1. CaPd15Bi4 [P4/mmm]: r²SCAN electrons per atom (filled shells, Pd 4d) 9.4, band centre from the Fermi level (filled shells, Pd 4d) -2.81 eV, electrons per atom (filled shells, Bi 6s) 1.7, band centre from the Fermi level (filled shells, Bi 6s) -11.49 eV, electrons per atom (filled shells, Bi 6p) 2.9, band centre from the Fermi level (filled shells, Bi 6p) -4.75 eV